Simulation summary

rev-vdW-DF2 predicts that Ta$_{6}$RhSe$_{2}$ (001) (space group I4/mmm) has a work function of 4.0 eV.
r²SCAN+U gives the (11-1) surface of SrNiRuO6 (space group C2) (ending in 0.5 O (out of 2 O) over 2 O and Ni) a work function of 5.6 eV.
PBEsol predicts that Rb$_{2}$MnCu$_{2}$Te$_{4}$ (001) (space group C2/m) (9.6 Å film) has a work function of 3.9 eV.
r2SCAN predicts that Ag$_{2}$Mn$_{3}$V$_{3}$O$_{12}$ (001) (space group C2/c) (outermost layer Ag, subsurface O) has a work function of 4.6 eV.